Calculated properties

[DFT-r2SCAN] Pd2Au6Ga (space group P-1): energy above the convex hull = 85 meV/atom, cohesive energy (E_coh) = 3.64 eV per atom, Fermi-level density of states = 0.34 per eV per atom, unrenormalized Sommerfeld coefficient γ0 = 7.11 mJ/(mol K²), ρ_calc = 16.12 g/cm3, formation energy per atom including spin-orbit coupling = -0.134 eV per atom
[DFT-r2SCAN] Ti3TaIr12 (space group P4/mmm): energy above the convex hull = 0.0 meV/atom, cohesive energy (E_coh) = 7.50 eV per atom, Fermi-level density of states = 0.55 per eV per atom, unrenormalized Sommerfeld coefficient γ0 = 20.8 mJ/(mol K²), ρ_calc = 18.94 g/cm3, formation energy per atom including spin-orbit coupling = -0.774 eV per atom
[r2SCAN+U] Ag4MnCl7 (space group P1): energy above the convex hull = 23 meV/atom, Fermi-level density of states = 0.50 per eV per atom, unrenormalized Sommerfeld coefficient γ0 = 14.2 mJ/(mol K²), ρ_calc = 4.57 g/cm3
[DFT-r2SCAN] Ti3Pt2Ga2 (space group C2/m): energy above the convex hull = 90 meV/atom, cohesive energy (E_coh) = 5.19 eV per atom, Fermi-level density of states = 0.39 per eV per atom, unrenormalized Sommerfeld coefficient γ0 = 6.51 mJ/(mol K²), ρ_calc = 10.17 g/cm3, formation energy per atom including spin-orbit coupling = -0.742 eV per atom
[DFT-r2SCAN] Ta2Co3Ir3 (space group Pmmm): energy above the convex hull = 20 meV/atom, cohesive energy (E_coh) = 6.85 eV per atom, Fermi-level density of states = 0.57 per eV per atom, unrenormalized Sommerfeld coefficient γ0 = 10.80 mJ/(mol K²), ρ_calc = 17.01 g/cm3, formation energy per atom including spin-orbit coupling = -0.419 eV per atom
[DFT-r2SCAN] YMgPtCu (space group F-43m): energy above the convex hull = 116 meV/atom, cohesive energy (E_coh) = 4.50 eV per atom, Fermi-level density of states = 0.58 per eV per atom, unrenormalized Sommerfeld coefficient γ0 = 5.52 mJ/(mol K²), ρ_calc = 8.37 g/cm3, formation energy per atom including spin-orbit coupling = -0.634 eV per atom
[DFT-r2SCAN] Ac3AgHg2 (space group Cmmm): energy above the convex hull = 0.0 meV/atom, cohesive energy (E_coh) = 2.86 eV per atom, Fermi-level density of states = 0.83 per eV per atom, unrenormalized Sommerfeld coefficient γ0 = 11.70 mJ/(mol K²), ρ_calc = 10.25 g/cm3, formation energy per atom including spin-orbit coupling = -0.500 eV per atom
[DFT-r2SCAN] Sr2PdGa4Ge3 (space group P-4m2): energy above the convex hull = 78 meV/atom, cohesive energy (E_coh) = 3.53 eV per atom, Fermi-level density of states = 0.29 per eV per atom, unrenormalized Sommerfeld coefficient γ0 = 6.8 mJ/(mol K²), ρ_calc = 6.11 g/cm3
[DFT-r2SCAN] Ti6C2O3N (space group C2/m): energy above the convex hull = 6 meV/atom, cohesive energy (E_coh) = 6.81 eV per atom, Fermi-level density of states = 0.43 per eV per atom, unrenormalized Sommerfeld coefficient γ0 = 12.2 mJ/(mol K²), ρ_calc = 5.23 g/cm3
[DFT-r2SCAN] HfTa2Ga4 (space group I4/mmm): energy above the convex hull = 45 meV/atom, cohesive energy (E_coh) = 5.16 eV per atom, Fermi-level density of states = 0.22 per eV per atom, unrenormalized Sommerfeld coefficient γ0 = 3.57 mJ/(mol K²), ρ_calc = 11.59 g/cm3, formation energy per atom including spin-orbit coupling = -0.362 eV per atom
[DFT-r2SCAN] Cu3Si (space group Imm2): energy above the convex hull = 62 meV/atom, cohesive energy (E_coh) = 4.10 eV per atom, Fermi-level density of states = 0.24 per eV per atom, unrenormalized Sommerfeld coefficient γ0 = 2.28 mJ/(mol K²), ρ_calc = 7.78 g/cm3
[DFT-r2SCAN] LaPt5Ga2 (space group Immm): energy above the convex hull = 59 meV/atom, cohesive energy (E_coh) = 5.61 eV per atom, Fermi-level density of states = 0.43 per eV per atom, unrenormalized Sommerfeld coefficient γ0 = 8.00 mJ/(mol K²), ρ_calc = 14.7 g/cm3, formation energy per atom including spin-orbit coupling = -0.820 eV per atom